PBE gives YFe4 (space group I4/mmm) an energy of formation of 0.0 eV/atom.

r2SCAN+rVV10 predicts that Li$_4$Ba$_3$Bi$_4$ (space group Immm) has an energy of formation of -1.0 eV/atom.

r2SCAN+rVV10 gives Rb2SnS2 (space group Pm) an energy of formation of -1.0 eV/atom.

r2SCAN+U predicts that Ba$_{12}$Cr$_{10}$B$_2$O$_{31}$ (space group C2) has an energy of formation of -2.7 eV/atom.

r2SCAN+rVV10 gives Hg3SbF6 (space group P-31m) an energy of formation of -1.8 eV/atom.

r²SCAN gives chalcopyrite-type LiPN$_2$ an energy of formation of -1.0 eV/atom.

PBEsol gives WMoCSi (space group P3m1) an energy of formation of -0.1 eV/atom.

HSEsol gives KInTe$_2$ (space group I-4m2) an energy of formation of -0.8 eV/atom.

r2SCAN+U+rVV10 predicts that PbMnO$_3$ (space group R-3) has an energy of formation of -1.7 eV/atom.

PBEsol predicts that wurtzite MgSe (space group P63mc) has an energy of formation of -1.2 eV/atom. Experimentally, MgSe (NaCl type (B1), Fm-3m) has a formation enthalpy of -272 kJ/mol (298 K).

PBE gives VMo$_2$C$_3$ (space group P6$_3$/mmc) an energy of formation of -0.2 eV/atom.

r2SCAN+rVV10 predicts that RePN4 (space group R-3m) has an energy of formation of 0.0 eV/atom.